| Crystal | Symmetry | Functional | Hull distance [meV per atom] | E_coh [eV atom⁻¹] | Electronic density of states at the Fermi level N(EF) [per eV per atom] | γ_band [mJ/(mol K²)] | Theoretical density [g/cm³] |
|---|---|---|---|---|---|---|---|
| Ca2Rh12Si7 | P-6, hexagonal | DFT (r2SCAN) | 0.0 | 5.79 | 0.46 | 22.9 | 8.14 |
| MgRuCuZn | Pmmm, orthorhombic | DFT (r2SCAN) | 70 | 3.43 | 0.40 | 3.80 | 7.71 |